Simulation summary

Within r²SCAN, Sc2InSb (space group I-4m2, no. 119) is found to have an energy above hull (E_hull) of 140 meV per atom, a cohesive energy of the solid of 3.95 eV per atom, a density of states at the Fermi level of 0.47 per eV per atom, a band value of the electronic specific heat coefficient of 4.40 mJ/(mol K²), a ρ_calc of 5.96 g/cm^3 and an energy of formation including the spin-orbit interaction of -0.700 eV per atom. Within r²SCAN, La2CuSiN (space group P21/m) is found to have an energy above hull (E_hull) of 92 meV per atom, a cohesive energy of the solid of 5.16 eV per atom, a density of states at the Fermi level of 0.37 per eV per atom, a band value of the electronic specific heat coefficient of 4.30 mJ/(mol K²) and a ρ_calc of 6.04 g/cm^3. Within PET-OMAD-S (machine-learned potential), BaAs2Bi (space group C2/m) is found to have a minimum optical phonon frequency ω_min at the Γ point (imaginary modes negative) of 26.10 1/cm, an isotropically averaged linear thermal expansion coefficient (TEC) at 300 K of 14.32 ×10⁻⁶ K⁻¹, a mode-averaged Grüneisen parameter at T = 300 K of 0.937, a heat capacity at 300 K under constant pressure of 98.44 J/(mol K) and an entropy S at T = 298.15 K of 192.20 J/(mol K). Hf2VN4 (space group P63/mmc, no. 194) was studied in PET-OMat, harmonic, on a structure that the potential relaxed and DFT didn't, where its upper-to-lower edge frequency ratio of the lowest phonon band gap (machine-learning potential, 1 if no gap) equals 1, its E_ZP (ML potential) equals 65.8 meV per atom and its vibrational entropy at 298 K from a machine-learning potential equals 147.0 J/(mol K). amorphous (Al2O3)0.418(SiO2)0.582 was studied in r2SCAN+rVV10 (remark: a learned potential made the glass), where its vibrational entropy at 300 K equals 1.65 k_B per atom and its energy of zero-point motion equals 97.0 meV per atom. Within r2SCAN+rVV10, LaTiSb2 (space group P4/nmm, no. 129) is found to have an energy above hull (E_hull) of 84 meV per atom, a cohesive energy of the solid of 4.65 eV per atom, a density of states at the Fermi level of 0.30 per eV per atom, a band value of the electronic specific heat coefficient of 2.84 mJ/(mol K²), a ρ_calc of 6.72 g/cm^3 and an energy of formation including the spin-orbit interaction of -0.967 eV per atom. VSn3S7Se (space group P3m1, no. 156) (ε_biax = -3% in the (0001) plane, all other strains zero) was studied in PBEsol+DMFT, where its Sommerfeld constant equals 45.26 mJ/(mol K²). Within r2SCAN+rVV10, C2H6MgO6 (space group P21/c, no. 14) is found to have a phonon contribution to the entropy (T = 50 K) of 15 J/(mol K), a phonon contribution to the entropy (T = 100 K) of 54 J/(mol K), a phonon contribution to the entropy (T = 200 K) of 134 J/(mol K), a phonon contribution to the entropy (T = 298 K) of 200 J/(mol K), a phonon contribution to the entropy (T = 600 K) of 352 J/(mol K) and a phonon contribution to the entropy (T = 1000 K) of 495 J/(mol K). Within r2SCAN+rVV10, amorphous As14Te74Se12 (at.%) (remark: a learned potential made the glass) is found to have a vibrational entropy at 300 K of 5.99 k_B per atom and an energy of zero-point motion of 18.3 meV per atom. Fe2NiAl3 (space group Pmmm) was studied in r²SCAN, where its energy above hull (E_hull) equals 44 meV per atom, its cohesive energy of the solid equals 4.49 eV per atom, its density of states at the Fermi level equals 0.39 per eV per atom, its band value of the electronic specific heat coefficient equals 5.52 mJ/(mol K²) and its ρ_calc equals 5.61 g/cm^3. Within PBEsol+DMFT, Ru2Rh (space group I4/mmm, no. 139) is found to have a Sommerfeld constant of 7.416 mJ/(mol K²). Within r2SCAN+U, MnO(SeO4) (space group C2/c, no. 15) is found to have a phonon contribution to the entropy (T = 50 K) of 5.6 J/(mol K), a phonon contribution to the entropy (T = 100 K) of 25.2 J/(mol K), a phonon contribution to the entropy (T = 200 K) of 72.8 J/(mol K), a phonon contribution to the entropy (T = 298 K) of 116.2 J/(mol K), a phonon contribution to the entropy (T = 600 K) of 215.6 J/(mol K) and a phonon contribution to the entropy (T = 1000 K) of 298.9 J/(mol K). Within r²SCAN, Mg3InSn4 (space group P4/mmm, no. 123) is found to have an energy above hull (E_hull) of 127 meV per atom, a cohesive energy of the solid of 2.59 eV per atom, a density of states at the Fermi level of 0.45 per eV per atom, a band value of the electronic specific heat coefficient of 8.48 mJ/(mol K²), a ρ_calc of 5.64 g/cm^3 and an energy of formation including the spin-orbit interaction of -0.018 eV per atom. Within r²SCAN, Mn3Fe2Ge3 (space group P63/mcm) is found to have an energy above hull (E_hull) of 15 meV per atom, a cohesive energy of the solid of 3.98 eV per atom, a density of states at the Fermi level of 0.44 per eV per atom, a band value of the electronic specific heat coefficient of 8.32 mJ/(mol K²) and a ρ_calc of 7.51 g/cm^3. Within r²SCAN, Sc6MgNi2 (space group Immm, no. 71) is found to have an energy above hull (E_hull) of 26 meV per atom, a cohesive energy of the solid of 4.12 eV per atom, a density of states at the Fermi level of 1.23 per eV per atom, a band value of the electronic specific heat coefficient of 26.10 mJ/(mol K²) and a ρ_calc of 3.67 g/cm^3. MgSiO3 ilmenite was studied in r²SCAN, where its C_V at 50 K equals 2.0 J/(mol K), its C_V at 100 K equals 15.0 J/(mol K), its C_V at 200 K equals 52.0 J/(mol K), its C_V at 298 K equals 78.0 J/(mol K), its C_V at 600 K equals 109.0 J/(mol K) and its C_V at 1000 K equals 118.5 J/(mol K). When MgSiO3 (R-3) is measured, the heat capacity is 78 J/(mol K) (ilmenite, 300 K). Within r²SCAN, Co5Al6 (space group Immm, no. 71) is found to have an energy above hull (E_hull) of 47 meV per atom, a cohesive energy of the solid of 4.57 eV per atom, a density of states at the Fermi level of 0.31 per eV per atom, a band value of the electronic specific heat coefficient of 8.1 mJ/(mol K²) and a ρ_calc of 5.65 g/cm^3. Ce5AmN6 (space group C2/m, no. 12) was studied in r²SCAN, where its energy above hull (E_hull) equals 2 meV per atom, its cohesive energy of the solid equals 5.87 eV per atom, its density of states at the Fermi level equals 0.87 per eV per atom, its band value of the electronic specific heat coefficient equals 24.6 mJ/(mol K²), its ρ_calc equals 8.75 g/cm^3 and its energy of formation including the spin-orbit interaction equals -1.650 eV per atom. Hf2Ti2Al3 (space group P6/mmm) was studied in PBEsol+DMFT, where its Sommerfeld constant equals 8.631 mJ/(mol K²). Sr3Cu2Zn2Bi4 (space group P-3m1) was studied in r2SCAN+rVV10, where its energy above hull (E_hull) equals 82 meV per atom, its cohesive energy of the solid equals 3.05 eV per atom, its density of states at the Fermi level equals 0.02 per eV per atom, its band value of the electronic specific heat coefficient equals 0.6 mJ/(mol K²), its ρ_calc equals 7.36 g/cm^3 and its energy of formation including the spin-orbit interaction equals -0.511 eV per atom. Ba2CuNi3P8 (space group P-4m2, no. 115) was studied in PBEsol+DMFT, where its Sommerfeld constant equals 15.69 mJ/(mol K²). Within PBEsol+DMFT, IrCo4Ni3 (space group P3m1) is found to have a Sommerfeld constant of 106.24 mJ/(mol K²). Within r²SCAN, MgCo2IrC (space group P4/mmm, no. 123) is found to have an energy above hull (E_hull) of 107 meV per atom, a cohesive energy of the solid of 5.23 eV per atom, a density of states at the Fermi level of 0.28 per eV per atom, a band value of the electronic specific heat coefficient of 3.30 mJ/(mol K²), a ρ_calc of 9.70 g/cm^3 and an energy of formation including the spin-orbit interaction of -0.043 eV per atom. W2VSi2Ge (space group Cmmm) was studied in PBEsol+DMFT, where its Sommerfeld constant equals 10.968 mJ/(mol K²).